Computed values

At the r²SCAN+U level, CdV₂O(PO₄)₂ (Pnma, orthorhombic) shows an E_VBM − E_VBM(opposite spin) of 2.09 eV and an energy of the other spin channel's band edge above the conduction band minimum of 1.21 eV.

According to r2SCAN, Li₆Tl₃In (P2₁/m, monoclinic) has a Tl-6s N(EF) per eV per Tl atom of 0.074, a Tl-6p N(EF) per eV per Tl atom of 0.59, an In-5s N(EF) per eV per In atom of 0.075 and an In-5p N(EF) per eV per In atom of 0.54.

At the r²SCAN+rVV10 shifted to the HSE06 gap level, C₁₇H₁₅NS (P2₁, monoclinic) shows a static index of refraction (electronic only) of 1.89, an optical permittivity ε_opt of 3.59, a refractive index at a wavelength of 589 nm of 1.99, a long-wavelength Δn of 0.465, an optical anisotropy Δn (589 nm) of 0.600 and an Abbe number of 11.

According to r²SCAN+rVV10, Na₃Fe₃Te₂O₁₂ (Ia3̄d, cubic) has a volume of 12.2 Å^3/atom.

At the r2SCAN level, Ba₂Mg₄InSi₃ (P4̄m2, tetragonal) shows an optical dielectric constant (real part, 633 nm) of 10 and an optical dielectric constant (imaginary part, 633 nm) of 12.

At the r²SCAN with HSE06 band edges level, a missing Ga atom in Ga₂O₃ (Pbcn, orthorhombic) (remark: further charges may be stable) shows a number of unpaired spins in charge state +1 of 0.00, a number of unpaired spins in charge state -2 of 1 and a number of unpaired spins in charge state -3 of 0.00.

At the B3LYP level, RbCaF3 (Pm-3m) shows a heat of formation of -3.73 eV atom⁻¹.

According to vdW-DF-cx, GeSeS (P42mc) has a volume of 23.4 Å^3/atom.